First-principles data

Within PBEsol, wurtzite MgSe (P63mc) is found to have a cell volume V of 104.6 Å³ and a number of atoms in the cell of 4. AsGa$_{2}$In$_{3}$P$_{4}$ (Imm2) was studied in r2SCAN, where its cell volume V equals 479.4 Å³, its number of atoms in the cell equals 20 and its volume per atom equals 23.97 Å³. Within PBEsol, GaInMgO$_{6}$Zn$_{2}$ (Pm) is found to have a unit cell volume (Z = 2) of 261.7 Å³. Within r2SCAN, BiPtSb (P2$_{1}$3) is found to have a unit-cell volume (Z = 4) of 292.4 Å³. AlFr$_{2}$NaSb$_{2}$ (Ibam) was studied in r2SCAN+rVV10, where its unit cell volume equals 899.3 Å³, its number of atoms in the cell equals 24 and its volume per atom equals 37.47 Å³. Within r2SCAN, AgPtZn$_{2}$ (P4/mmm) is found to have a unit cell volume of 59.69 Å³ and a number of formula units Z of 1. Fe$_{3}$Pt (P2/m) was studied in LDA, where its cell volume equals 48.63 Å³ and its number of atoms in the cell equals 4. CrNb$_{6}$ (C2/m) was studied in r2SCAN+rVV10, where its unit-cell volume equals 237.4 Å³ and its number of formula units Z equals 2. Within PBEsol, Ru$_{8}$V (I4/mmm) is found to have a volume of the unit cell of 240.4 Å³, a number of formula units Z of 2 and a volume per atom of 13.35 Å³. VWZr (P4/nmm) was studied in MACE-MPA-0 (machine-learned potential), where its unit cell volume (Z = 2) equals 104.3 Å³. Within r2SCAN+rVV10, TlBi2 (P6/mmm) is found to have a cell volume of 93.75 Å³ and a number of atoms in the cell of 3. B$_{2}$Co$_{2}$LaN$_{3}$Y$_{2}$ (I4/mmm) was studied in PBEsol, where its volume of the conventional unit cell (20 atoms) equals 248.3 Å³ and its volume per atom equals 12.42 Å³. B$_{2}$MgO$_{6}$Ti (R-3) was studied in r2SCAN+U, where its unit cell volume (hexagonal axes, Z = 3) equals 273.6 Å³. Within r2SCAN, Ag$_{16}$AsIn$_{15}$S$_{16}$Se$_{16}$ (C2) is found to have a cell volume of 3354 Å³, a number of formula units Z of 2 and a volume per atom of 26.20 Å³. CeN (Fm-3m) was studied in PET-OMat (a learned potential that was trained on PBE), at its own relaxed structure and not DFT's, where its unit cell volume (8 atoms) equals 128.7 Å³. MgSc4Ir2 (R-3m) was studied in MACE-MPA-0 (machine-learned potential), where its volume of the unit cell (hexagonal axes) equals 416.2 Å³ and its number of atoms in the cell equals 21. Zr5O3 (C2) was studied in r2SCAN, where its conventional cell volume equals 752.6 Å³ and its number of atoms in the cell equals 48. Al$_{4}$CuRu (I422) was studied in r2SCAN, where its volume of the unit cell (Z = 2) equals 181.8 Å³. K5Na2Sr2Te3 (P-3m1) was studied in r2SCAN+rVV10, where its unit-cell volume equals 613.7 Å³ and its number of formula units Z equals 1. In$_{3}$Lu (Pm-3m) was studied in SevenNet-0 (machine-learned potential), where its unit cell volume (4 atoms) equals 98.46 Å³. Within PBEsol, AlAu (P2$_{1}$3) is found to have a unit-cell volume (Z = 4) of 130.9 Å³. Within r2SCAN, C$_{2}$Hf$_{3}$Si (P6$_{3}$/mmc) is found to have a unit cell volume (12 atoms) of 174.1 Å³ and a volume per atom of 14.51 Å³. Within r2SCAN+rVV10, pyrochlore-type O$_{7}$Sc$_{2}$Si$_{2}$ is found to have a conventional cell volume of 796.4 Å³, a number of atoms in the cell of 88 and a volume per atom of 9.050 Å³. BaH$_{4}$Sr (Pmc2$_{1}$) was studied in rev-vdW-DF2, where its unit cell volume equals 196.1 Å³, its number of formula units Z equals 2 and its volume per atom equals 16.34 Å³. Within r2SCAN+rVV10, Cu$_{4}$SnTe$_{4}$ (P-1) is found to have a unit cell volume of 1781 Å³, a number of atoms in the cell of 72 and a volume per atom of 24.73 Å³. rutile (O$_{2}$Ti) was studied in rigid-ion Morse (force field), where its unit cell volume equals 62.80 Å³ and its number of atoms in the cell equals 6. Within SevenNet-0 (machine-learned potential), Ru$_{6}$Si$_{4}$SrTi (P6/mmm) is found to have a conventional cell volume of 192.5 Å³, a number of formula units Z of 1 and a volume per atom of 16.04 Å³. Within MS-B86bl, MoN$_{3}$NbZr (P6$_{3}$22) is found to have a cell volume of 132.1 Å³ and a number of formula units Z of 2. CoGa$_{3}$O$_{8}$Zn$_{2}$ (R-3m) was studied in r2SCAN, where its unit-cell volume (hexagonal axes) equals 423.4 Å³ and its number of formula units Z equals 3. B$_{3}$Co$_{6}$Pr (R32) was studied in PBE, where its unit cell volume (hexagonal axes, 60 atoms) equals 660.0 Å³. Au$_{3}$CoCu$_{2}$Sn$_{6}$ (P-3m1) was studied in PBEsol, where its unit cell volume (Z = 1) equals 239.5 Å³. Within PBEsol, Ge$_{2}$IrNd (Immm) is found to have a unit cell volume of 621.8 Å³ and a number of atoms in the cell of 32.